{"compound": "film of Pt₃Rh on a-HfO₂", "method": "r2SCAN meta-GGA", "remark": "a learned potential made the glass; this method failed a lab check: effective work function on HfO₂", "effective work function [eV]": 5.056}
{"compound": "C₂₄H₁₆Cu₄N₃₀", "space_group": "P-1, #2", "method": "r2SCAN+rVV10", "shear modulus [GPa]": 5.8, "Young's modulus [GPa]": 15.5, "Poisson ratio": 0.33, "density [g/cm³]": 2.05, "hydrostatic bulk modulus [GPa]": 11.5, "universal anisotropy index": 3.0}
{"compound": "K₂NiMo₂O₈", "space_group": "Cmce, #64", "method": "HSE06 hybrid DFT", "theoretical least direct gap [eV]": 4.77}
{"compound": "Ba₂BiMnS₅", "space_group": "Cmc2₁, #36", "method": "r2SCAN+rVV10 shifted to the HSE06 gap", "refractive index at long wavelengths": 2.90, "electronic permittivity": 8.43, "refractive index at 589 nm": 2.56, "birefringence at long wavelengths": 0.380, "birefringence at 589 nm": 0.167, "onset of direct absorption at 1 per μm [eV]": 0.80}